Calculated properties

| Compound | Space group | Method | Result |
|---|---|---|---|
| monoclinic magnesium chromate(VI) (MgCrO₄) | C2/m, no. 12 | r2SCAN | electron effective mass along [010] 3.6 mₑ; electron eff. mass (18° off the (100) normal) 9.4 mₑ; effective electron mass at 18° to the c direction 13 mₑ |
| tetragonal CsKCaF₄ | I4mm, no. 107 | r2SCAN | me* in the ab plane 0.52 mₑ; electron effective mass along [001] 0.60 mₑ |
| C3H6AuIN2S | P21/c | r²SCAN+rVV10 | me* at 19° from [101] 2.0 mₑ; electron effective mass along [010] 2.5 mₑ; me* at 4° from [101̄] 6.7 mₑ |
| monoclinic C₁₄H₁₈Br₂N₂O₂ | P2₁/c, no. 14 | r²SCAN+rVV10 | me* along a 0.60 mₑ; electron effective mass along [010] 33 mₑ |
| Cs2Mg3H8 | C2/m | r2SCAN | me* at 12° from [101̄] 0.44 mₑ; electron mass 30° off the ab-plane normal 0.57 mₑ; electron effective mass along [010] 0.61 mₑ |
| orthorhombic Ba₃Bi₄ | Fdd2, no. 43 | r²SCAN+rVV10 | electron effective mass along [001] 0.24 mₑ; electron effective mass along [010] 0.24 mₑ; me* along a 0.37 mₑ |
| monoclinic Cs₆HI₃Cl₂ | C2/m, no. 12 | r²SCAN+rVV10 | electron effective mass along a direction 10° from [100] 0.63 mₑ; electron effective mass along [010] 0.70 mₑ; electron mass 10° off the ab-plane normal 0.77 mₑ |
| monoclinic LaAgSn₂Te₄ | P2/m, no. 10 | r²SCAN+rVV10 | electron effective mass perpendicular to the ab plane 0.17 mₑ; me* along a 0.35 mₑ; electron effective mass along [010] 0.38 mₑ |